DFT results

We ran DFT-PBEsol on Ni2PtMn in C2/m and found that its unit-cell volume (8 atoms) is 96.75 Å³ and its volume per atom is 12.09 Å³.
We ran MACE-MPA-0 (machine-learned potential) on Pt6CrNb in P-6m2 and found that its unit-cell volume (Z = 1) is 124.2 Å³.
We ran DFT-PBEsol on bcc Na and found that its unit-cell volume is 72.60 Å³ and its number of atoms in the cell is 2.
We ran DFT-PBE on Sn2AuNi2Cu in P-3m1 and found that its unit-cell volume (6 atoms) is 94.79 Å³.
We ran DFT-r2SCAN on Na2RbCsSe2 in P4mm and found that its unit-cell volume is 194.7 Å³ and its number of formula units Z is 1.
We ran DFT-r2SCAN on GaIn2BAs4 in I-42m and found that its unit-cell volume (Z = 2) is 364.3 Å³.
When Y2MgSiO6 in I4/m is calculated with MACE-MPA-0 (machine-learned potential), the unit-cell volume is 209.8 Å³ and the number of atoms in the cell is 20.
When ordered Hf0.5Ti0.5C in P4/mmm is calculated with DFT-PBE, the unit-cell volume (4 atoms) is 45.34 Å³ and the volume per atom is 11.34 Å³.